DFT results

HfWSi in Pnma; linear response in r2SCAN; electron-phonon coupling λ in r2SCAN 0.32
Ti2AlC MAX phase in P63/mmc; linear response in r2SCAN; electron-phonon coupling λ in r2SCAN 0.16